compound & space group & method & remark & result \\
\hline
Bi$_{4}$GeSe$_{7}$ & P$\bar{3}$m1 & r2SCAN+SOC & The undoped crystal's own electrons and holes change the coefficient by 10 μV/K or more up to 10¹⁸ per cm³ at 300 K, up to 10¹⁹ at 600 K and up to 10²⁰ at 900 K, and the second set's often at heavier doping and lower temperature too. Those values, of which some even have their sign reversed, hang on the gap, and on giving electrons and holes the same relaxation time. r2SCAN usually makes a gap too narrow. HSE06 gives these bands a gap of 0.23 eV & intrinsic a-axis thermopower at room temperature -82 μV/K; intrinsic Seebeck coefficient along the c axis at 600 K 235 μV/K; intrinsic Seebeck coefficient along the c axis at 900 K 258 μV/K \\
Bi$_{3}$O$_{5}$ (bismuth oxide) & P$\bar{1}$ & r2SCAN+SOC & The undoped crystal's own electrons and holes change the coefficient by 10 μV/K or more up to 10¹⁸ per cm³ at 900 K, and the second set's often at heavier doping and lower temperature too. Those values hang on the gap, and on giving electrons and holes the same relaxation time. r2SCAN usually makes a gap too narrow. HSE06 gives these bands a gap of 2.10 eV & intrinsic Seebeck coefficient along the direction of highest electrical conductivity at 900 K -519 μV/K; intrinsic thermopower along the second most conductive direction at 900 K 65 μV/K; zero-doping Seebeck coefficient at 900 K in the third most conductive principal direction 71 μV/K \\
CdAl4P4Se & R3m & r2SCAN+SOC & - & undoped Seebeck coefficient at 900 K -613 μV/K \\
kiddcreekite Cu$_{6}$SnWS$_{8}$ & - & r2SCAN+SOC & The undoped crystal's own electrons and holes change the coefficient by 10 μV/K or more up to 10¹⁸ per cm³ at 600 K and up to 10¹⁹ at 900 K, and the second set's often at heavier doping and lower temperature too. Those values hang on the gap, and on giving electrons and holes the same relaxation time. r2SCAN usually makes a gap too narrow. HSE06 gives these bands a gap of 1.60 eV & undoped Seebeck coefficient at 600 K -376 μV/K; undoped Seebeck coefficient at 900 K -160 μV/K \\
GaGeAsS & P3m1 & HSE06+SOC & - & undoped Seebeck coefficient at 900 K -173 μV/K \\
Ba$_{4}$BiAsO & I4mm & HSE06+SOC & - & intrinsic a-axis thermopower at 900 K -21 μV/K; intrinsic Seebeck coefficient along the c axis at 600 K -302 μV/K; intrinsic Seebeck coefficient along the c axis at 900 K -250 μV/K \\
As$_{2}$TeSe$_{2}$ & R$\bar{3}$m & r2SCAN+SOC & The undoped crystal's own electrons and holes change the coefficient by 10 μV/K or more up to 10¹⁹ per cm³ at 600 K and up to 10²⁰ at 900 K, and the second set's often at heavier doping and lower temperature too. Those values, of which some even have their sign reversed, hang on the gap, and on giving electrons and holes the same relaxation time. r2SCAN usually makes a gap too narrow. HSE06 gives these bands a gap of 0.52 eV & intrinsic a-axis thermopower at room temperature -345 μV/K; intrinsic a-axis thermopower at 600 K -189 μV/K; intrinsic a-axis thermopower at 900 K -135 μV/K; intrinsic Seebeck coefficient along the c axis at room temperature -53 μV/K; intrinsic Seebeck coefficient along the c axis at 600 K -28 μV/K; intrinsic Seebeck coefficient along the c axis at 900 K -20 μV/K \\
BaSn$_{3}$Te$_{4}$ (barium tin telluride) & Cmmm & HSE06+SOC & - & intrinsic Seebeck coefficient along the c axis at room temperature 351 μV/K; intrinsic Seebeck coefficient along the c axis at 600 K 152 μV/K; intrinsic Seebeck coefficient along the c axis at 900 K 25 μV/K \\
Cu$_{2}$ZnIn$_{2}$S$_{5}$ (copper zinc indium sulfide) & Cm & r2SCAN+SOC & The undoped crystal's own electrons and holes change the coefficient by 10 μV/K or more up to 10¹⁹ per cm³ at 600 K and up to 10²⁰ at 900 K, and the second set's often at heavier doping and lower temperature too. Those values, of which some even have their sign reversed, hang on the gap, and on giving electrons and holes the same relaxation time. r2SCAN usually makes a gap too narrow. HSE06 gives these bands a gap of 1.17 eV & zero-doping Seebeck coefficient at room temperature in the third most conductive principal direction -554 μV/K; zero-doping Seebeck coefficient at 600 K in the third most conductive principal direction -315 μV/K; zero-doping Seebeck coefficient at 900 K in the third most conductive principal direction -241 μV/K \\
AuIrSe$_{2}$ (gold iridium selenide) & R$\bar{3}$m & HSE06+SOC & - & intrinsic a-axis thermopower at 900 K -605 μV/K; intrinsic Seebeck coefficient along the c axis at 900 K -318 μV/K \\
CdInPSe & R3m & r2SCAN+SOC & The undoped crystal's own electrons and holes change the coefficient by 10 μV/K or more up to 10¹⁸ per cm³ at 900 K, and the second set's often at heavier doping and lower temperature too. Those values hang on the gap, and on giving electrons and holes the same relaxation time. r2SCAN usually makes a gap too narrow. HSE06 gives these bands a gap of 1.29 eV & intrinsic a-axis thermopower at 600 K -570 μV/K; intrinsic a-axis thermopower at 900 K -368 μV/K; intrinsic Seebeck coefficient along the c axis at 600 K -625 μV/K; intrinsic Seebeck coefficient along the c axis at 900 K -385 μV/K \\
SrCaZnSb$_{2}$ (strontium calcium zinc antimonide) & Cmc2$_{1}$ & HSE06+SOC & - & intrinsic Seebeck coefficient along the c axis at room temperature 542 μV/K; intrinsic Seebeck coefficient along the c axis at 600 K 282 μV/K; intrinsic Seebeck coefficient along the c axis at 900 K 194 μV/K \\
2H-MoS2 & P63/mmc & HSE06+SOC & - & undoped Seebeck coefficient at 900 K -58 μV/K \\
NaCdAs (sodium cadmium arsenide) & Pnma & r2SCAN+SOC & The undoped crystal's own electrons and holes change the coefficient by 10 μV/K or more up to 10¹⁹ per cm³ at 300 K, up to 10¹⁹ at 600 K and up to 10²⁰ at 900 K, and the second set's often at heavier doping and lower temperature too. Those values, of which some even have their sign reversed, hang on the gap, and on giving electrons and holes the same relaxation time. r2SCAN can close a real gap. HSE06 gives these bands a gap of 0.14 eV & intrinsic a-axis thermopower at 900 K -66 μV/K; Seebeck coefficient along b at zero doping and T = 600 K -76 μV/K; Seebeck coefficient along b at zero doping and T = 900 K -79 μV/K \\
Hg$_{2}$Cd$_{2}$ZnTe$_{5}$ (mercury cadmium zinc telluride) & I$\bar{4}$m2 & HSE06+SOC & - & intrinsic a-axis thermopower at room temperature -744 μV/K; intrinsic a-axis thermopower at 600 K -379 μV/K; intrinsic a-axis thermopower at 900 K -247 μV/K; intrinsic Seebeck coefficient along the c axis at room temperature -815 μV/K; intrinsic Seebeck coefficient along the c axis at 600 K -436 μV/K; intrinsic Seebeck coefficient along the c axis at 900 K -316 μV/K \\
SiAsTe3 & R-3 & r2SCAN+SOC & The undoped crystal's own electrons and holes change the coefficient by 10 μV/K or more up to 10¹⁸ per cm³ at 600 K and up to 10¹⁹ at 900 K, and the second set's often at heavier doping and lower temperature too. Those values hang on the gap, and on giving electrons and holes the same relaxation time. r2SCAN usually makes a gap too narrow. HSE06 gives these bands a gap of 0.89 eV & undoped Seebeck coefficient at 600 K -249 μV/K; undoped Seebeck coefficient at 900 K -81 μV/K \\
CdSnSbP & I2$_{1}$2$_{1}$2$_{1}$ & HSE06+SOC & - & undoped Seebeck coefficient at room temperature -344 μV/K; undoped Seebeck coefficient at 600 K -188 μV/K; undoped Seebeck coefficient at 900 K -132 μV/K \\
CaZnAs & C2/m & r2SCAN+SOC & The undoped crystal's own electrons and holes change the coefficient by 10 μV/K or more up to 10¹⁸ per cm³ at 600 K and up to 10¹⁹ at 900 K, and the second set's often at heavier doping and lower temperature too. Those values hang on the gap, and on giving electrons and holes the same relaxation time. r2SCAN usually makes a gap too narrow. HSE06 gives these bands a gap of 0.77 eV & undoped Seebeck coefficient at room temperature -211 μV/K; undoped Seebeck coefficient at 600 K -63 μV/K; undoped Seebeck coefficient at 900 K -11 μV/K \\
ScPtP (scandium platinum phosphide) & Pnma & r2SCAN+SOC & The undoped crystal's own electrons and holes change the coefficient by 10 μV/K or more up to 10²⁰ per cm³ at 300 K, up to 10²¹ at 600 K and up to 10²¹ at 900 K, and the second set's often at heavier doping and lower temperature too. Those values, of which some even have their sign reversed, hang on the overlap, and on giving electrons and holes the same relaxation time. r2SCAN can close a real gap. HSE06 gives these bands no gap & intrinsic Seebeck coefficient along the c axis at room temperature 4 μV/K; intrinsic Seebeck coefficient along the c axis at 600 K 4 μV/K; intrinsic Seebeck coefficient along the c axis at 900 K -2 μV/K \\
Ag$_{2}$In$_{2}$Te$_{3}$S & C2 & r2SCAN+SOC & The undoped crystal's own electrons and holes change the coefficient by 10 μV/K or more up to 10¹⁸ per cm³ at 600 K and up to 10¹⁹ at 900 K, and the second set's often at heavier doping and lower temperature too. Those values, of which some even have their sign reversed, hang on the gap, and on giving electrons and holes the same relaxation time. r2SCAN usually makes a gap too narrow. HSE06 gives these bands a gap of 0.94 eV & intrinsic Seebeck coefficient along the direction of highest electrical conductivity at room temperature -464 μV/K; intrinsic Seebeck coefficient along the direction of highest electrical conductivity at 600 K -290 μV/K; intrinsic Seebeck coefficient along the direction of highest electrical conductivity at 900 K -208 μV/K; intrinsic thermopower along the second most conductive direction at room temperature -702 μV/K; intrinsic thermopower along the second most conductive direction at 600 K -347 μV/K; intrinsic thermopower along the second most conductive direction at 900 K -233 μV/K \\
paraguanajuatite (Bi$_{2}$Se$_{3}$) & - & HSE06+SOC & - & undoped Seebeck coefficient at room temperature -88 μV/K; undoped Seebeck coefficient at 600 K -70 μV/K \\
LaBiOSe$_{2}$ & P4/nmm & r2SCAN+SOC & The undoped crystal's own electrons and holes change the coefficient by 10 μV/K or more up to 10¹⁹ per cm³ at 600 K and up to 10²⁰ at 900 K, and the second set's often at heavier doping and lower temperature too. Those values, of which some even have their sign reversed, hang on the gap, and on giving electrons and holes the same relaxation time. r2SCAN usually makes a gap too narrow. HSE06 gives these bands a gap of 0.44 eV & intrinsic a-axis thermopower at room temperature -217 μV/K; intrinsic a-axis thermopower at 600 K -145 μV/K; intrinsic a-axis thermopower at 900 K -124 μV/K; intrinsic Seebeck coefficient along the c axis at room temperature 248 μV/K; intrinsic Seebeck coefficient along the c axis at 600 K 397 μV/K; intrinsic Seebeck coefficient along the c axis at 900 K 464 μV/K \\
ScNbIr2Sb2 & Pmn21 & r2SCAN+SOC & The undoped crystal's own electrons and holes change the coefficient by 10 μV/K or more up to 10¹⁸ per cm³ at 600 K and up to 10¹⁹ at 900 K, and the second set's often at heavier doping and lower temperature too. Those values, of which some even have their sign reversed, hang on the gap, and on giving electrons and holes the same relaxation time. HSE06 gives these bands a gap of 0.94 eV & intrinsic a-axis thermopower at room temperature 381 μV/K; intrinsic a-axis thermopower at 600 K 188 μV/K; intrinsic a-axis thermopower at 900 K 111 μV/K; Seebeck coefficient along b at zero doping and T = 300 K -962 μV/K; Seebeck coefficient along b at zero doping and T = 600 K -588 μV/K; Seebeck coefficient along b at zero doping and T = 900 K -409 μV/K \\
Bi3InS6 & R3m & r2SCAN+SOC & The undoped crystal's own electrons and holes change the coefficient by 10 μV/K or more up to 10¹⁸ per cm³ at 600 K and up to 10¹⁹ at 900 K, and the second set's often at heavier doping and lower temperature too. Those values, of which some even have their sign reversed, hang on the gap, and on giving electrons and holes the same relaxation time. r2SCAN usually makes a gap too narrow. HSE06 gives these bands a gap of 0.81 eV & intrinsic a-axis thermopower at room temperature -676 μV/K; intrinsic a-axis thermopower at 600 K -373 μV/K; intrinsic a-axis thermopower at 900 K -276 μV/K \\
MgCdTe$_{2}$ (magnesium cadmium telluride) & P3m1 & HSE06+SOC & - & undoped Seebeck coefficient at 900 K -493 μV/K \\
BaLa$_{2}$ZnS$_{5}$ (barium lanthanum zinc sulfide) & I4/mcm & r2SCAN+SOC & - & undoped Seebeck coefficient at 900 K -259 μV/K \\
NbIrS$_{4}$ (niobium iridium sulfide) & Pmn2$_{1}$ & r2SCAN+SOC & The undoped crystal's own electrons and holes change the coefficient by 10 μV/K or more up to 10¹⁸ per cm³ at 300 K, up to 10²⁰ at 600 K and up to 10²⁰ at 900 K, and the second set's often at heavier doping and lower temperature too. Those values, of which some even have their sign reversed, hang on the gap, and on giving electrons and holes the same relaxation time. r2SCAN usually makes a gap too narrow. HSE06 gives these bands a gap of 0.85 eV & intrinsic Seebeck coefficient along the c axis at room temperature 403 μV/K; intrinsic Seebeck coefficient along the c axis at 600 K 320 μV/K; intrinsic Seebeck coefficient along the c axis at 900 K 234 μV/K \\
Ba8Bi4H2O & I4/mmm & r2SCAN+SOC & The undoped crystal's own electrons and holes change the coefficient by 10 μV/K or more up to 10¹⁸ per cm³ at 600 K and up to 10¹⁹ at 900 K, and the second set's often at heavier doping and lower temperature too. Those values hang on the gap, and on giving electrons and holes the same relaxation time. r2SCAN usually makes a gap too narrow & undoped Seebeck coefficient at 600 K 57 μV/K; undoped Seebeck coefficient at 900 K 55 μV/K \\
Ti2ReB2 & P4/mbm & HSE06+SOC & - & intrinsic a-axis thermopower at room temperature 10 μV/K; intrinsic a-axis thermopower at 600 K 16 μV/K; intrinsic a-axis thermopower at 900 K 20 μV/K; intrinsic Seebeck coefficient along the c axis at room temperature 5 μV/K; intrinsic Seebeck coefficient along the c axis at 600 K 9 μV/K; intrinsic Seebeck coefficient along the c axis at 900 K 12 μV/K \\
low-temperature covellite (CuS) & - & HSE06+SOC & - & intrinsic a-axis thermopower at room temperature 5 μV/K; intrinsic a-axis thermopower at 600 K 10 μV/K; intrinsic a-axis thermopower at 900 K 16 μV/K; Seebeck coefficient along b at zero doping and T = 300 K 5 μV/K; Seebeck coefficient along b at zero doping and T = 600 K 10 μV/K; Seebeck coefficient along b at zero doping and T = 900 K 16 μV/K \\
SnNS & P2$_{1}$/c & r2SCAN+SOC & - & intrinsic Seebeck coefficient along the direction of highest electrical conductivity at 900 K -93 μV/K \\
W$_{3}$Te$_{2}$Se$_{4}$ & P$\bar{6}$m2 & r2SCAN+SOC & The undoped crystal's own electrons and holes change the coefficient by 10 μV/K or more up to 10¹⁸ per cm³ at 600 K and up to 10¹⁹ at 900 K, and the second set's often at heavier doping and lower temperature too. Those values, of which some even have their sign reversed, hang on the gap, and on giving electrons and holes the same relaxation time. r2SCAN usually makes a gap too narrow. HSE06 gives these bands a gap of 0.77 eV & undoped Seebeck coefficient at room temperature -234 μV/K; undoped Seebeck coefficient at 600 K -215 μV/K; undoped Seebeck coefficient at 900 K -217 μV/K \\